Simulation summary

r2SCAN+U run on FeHfTaO6 (P4_2nm) finished: maximum integrated spin magnetization within an atomic sphere = 4.06 Bohr magnetons, total energy of the lowest non-AM ordering minus that of the lowest AM ordering = -6.9 meV per magnetic atom
N12 run on MnFeAgAl3 (I4/mmm) finished: total magnetic moment per atom = 0.33 Bohr magnetons per atom
r²SCAN run on Hf2TiN3 (I4/mmm) finished: DOS at EF with SOC = 0.34 per eV per atom, atomisation energy per atom including spin-orbit effects = 7.07 eV per atom
r²SCAN run on BaCaH4 (P21/m) finished: calculated band gap Eg = 2.65 eV
r²SCAN run on Li2MgUS4 (P2/m) finished: CBM effective mass = 3.10 mₑ
r²SCAN run on Hf2Nb4In3C3 (C2/c) finished: free-carrier plasma frequency = 3.00 eV, √⟨v_F²⟩ = 4.16 ×10⁵ m/s, ρλ = 25.1 ×10⁻¹⁶ Ω m², ħω_p,min = 2.13 eV, maximum Drude plasma frequency = 3.36 eV, ρλ along the most favorable axis = 20.7 ×10⁻¹⁶ Ω m²
HSE06 run on green phase BaY2CuO5, (011) facet, Cu termination above 2 O, from the bulk band edges finished: valence band maximum below the vacuum level = 5.66 eV
r²SCAN run on Co8Al (I4/mmm) finished: frequency of the highest phonon mode = 353 cm⁻¹, DOS-weighted average phonon frequency ωav = 220 cm⁻¹, Debye temperature from the first moment of the phonon density of states = 421 K, largest phonon band gap = 29 cm⁻¹, vibrational zero-point energy = 40.8 meV/atom, mass-specific isochoric heat capacity at 298 K = 0.408 J/g·K
r²SCAN run on YRuRh (Imma) finished: number of electrons in occupied 4d states per Y atom = 2.0, centroid of the occupied Y 4d PDOS (EF = 0) = -2.43 eV, number of electrons in occupied 4d states per Ru atom = 7.3, centroid of the occupied Ru 4d PDOS (EF = 0) = -2.53 eV, number of electrons in occupied 4d states per Rh atom = 8.3, centroid of the occupied Rh 4d PDOS (EF = 0) = -2.58 eV
r²SCAN run on Mg2PdZn (Cmcm) finished: imaginary part of the dielectric constant due to interband transitions at 0.5 eV = 79, imaginary part of the dielectric constant due to interband transitions at 0.75 eV = 41, imaginary part of the dielectric constant due to interband transitions at 1 eV = 28, imaginary part of the dielectric constant due to interband transitions at 1.25 eV = 26, imaginary part of the dielectric constant due to interband transitions at 1.5 eV = 27, imaginary part of the dielectric constant due to interband transitions at 2 eV = 14
PET-OMAD-S (machine-learned potential) run on CdSn3Te4 (R-3m) finished: volume = 29.9 Å^3/atom
HSE06 run on Li3Mn3Ti2O10 (P-1) finished: calculated band gap Eg = 2.90 eV